DFT results

Calculations on spinel MgO4Rh2 with r²SCAN yield a one-dimensional rms displacement of Mg atoms at 298 K of 0.073 angstrom, a one-dimensional rms displacement of Rh atoms at 298 K of 0.055 angstrom and a one-dimensional rms displacement of O atoms at 298 K of 0.071 angstrom.
Calculations on Ag2MgP2S6 [C2/c] with r²SCAN+rVV10 yield a single-crystal elastic constant C44 of 7.1 GPa, a single-crystal elastic constant C55 of 8.3 GPa, a single-crystal elastic constant C66 of 32.7 GPa, a single-crystal elastic constant C15 of -0.6 GPa, a single-crystal elastic constant C25 of 0.0 GPa and a single-crystal elastic constant C35 of 1.0 GPa.
Calculations on BrLaO4S [C2/m] with r²SCAN yield an average Bader volume of La of 19.3 Å^3, an average Bader volume of S of 3.4 Å^3, an average Bader volume of Br of 35.0 Å^3 and an average Bader volume of O of 15.7 Å^3.
Calculations on Rh2SbSr [R-3m] with r²SCAN yield a ⟨q_Bader⟩(Sr) of 1.41 e, a ⟨q_Bader⟩(Rh) of -0.70 e and a ⟨q_Bader⟩(Sb) of -0.01 e.
With r²SCAN, we obtain for a (10-10)-oriented film of RuSiZn2 (approximately 10 Å thick, indexed in the ordered unit cell, with Fe on the outermost Ru sites) (remark: doubtful) an E_vac − E_F of 4.0 eV.
Calculations on interstitial Be in Cd4BeSe5 [I-4] with r²SCAN+rVV10 with HSE06 band edges (remark: further charges may be stable) yield an E(+1/+2) - E_VBM of 1.89 eV, an E_CBM - E(+1/+2) of 0.08 eV, an E(0/+1) - E_VBM of 1.95 eV and an E_CBM - E(0/+1) of 0.02 eV.
Calculations on Mn2NdO5 [Pbam] with r²SCAN+U yield an electron DOS mass m_de of 5.2 m₀, an effective DOS N_c (T = 300 K) of 3e+20 cm⁻³, a ΔE to next CB (same spin) of 0.00 eV, a hole effective mass m_p* of 7.2 m₀, an effective hole mass for density of states calculations of 7.2 m₀ and an effective density of states at the valence band edge at 300 K of 4.9e+20 cm⁻³.
Calculations on Co3Pd5 [Pmm2] with SevenNet-0 (machine-learned potential) yield a B_0 of 166 GPa.
Calculations on CdCu2GeSe2Te2 [Fmm2] (under uniaxial strain of -2.4% in the [100] direction, other dimensions fixed) with HSE yield a theoretical minimum direct band gap of 0.642 eV.
With r²SCAN, we obtain for the (001) surface of La2RuPd3Ge4 [P-4m2] (ending in half a plane of La over Ge and, on the other side, ending in half a plane of La over Pd) a γ_avg of 1.43 J/m^2 and a mean tensile surface stress τ (in-plane average) of 0.3 N/m.
With r²SCAN, we obtain for BaCa2F6 [C2/m] a Ca quadrupolar coupling constant C_Q (absolute value) of 2.05 MHz and a highest ν_NQR(Ca) of 0.427 MHz.
With r²SCAN+rVV10, we obtain for NaBaSb [P-62m] an energy above hull (E_hull) of 0.0 meV atom⁻¹, a cohesive energy (E_coh) of 3.12 eV atom⁻¹, a crystal density of 4.47 g/cm^3 and a heat of formation with spin-orbit effects included of -1.069 eV atom⁻¹.
With r²SCAN, we obtain for alpha-BiB3O6 [C2] a ⟨q_Bader⟩(Bi) of 2.07 e, a ⟨q_Bader⟩(B) of 2.43 e and a ⟨q_Bader⟩(O) of -1.56 e.
With HSE, we obtain for a complex of a nitrogen substitutional on oxygen and a chlorine substitutional on oxygen in Cu2O [Pn-3m] (remark: Cl_O–N_O(-1) has rearranged away from the named sites; Cl_O–N_O can rearrange into a lower defect; shallow levels aren't counted) a lower limit of the stable charge-state range of -1 e.
With r²SCAN, we obtain for C3Fe2Sc2 [C2/m] a logarithmic volume derivative of the magnetic moment of 3.18 and a bulk modulus of 149 GPa.
With r²SCAN, we obtain for KO2RbTl2 [Cm] (at a temperature of 300 K) a cutoff frequency for 50% of the phonon heat transport of 30 cm^-1 and a cutoff frequency for 90% of the phonon heat transport of 86 cm^-1.